Calculated properties

AsFrLi2 (space group Pmmn, #59) by r2SCAN+rVV10 -> hole effective mass along the a axis 0.28 m_0, b-axis hole effective mass 0.83 m_0
hexahydroborite (Ca[B(OH)4]2·2H2O) by r2SCAN+rVV10 -> magnitude of CQ(B) 0.190 MHz, highest zero-field quadrupole resonance frequency of the B nuclei 0.104 MHz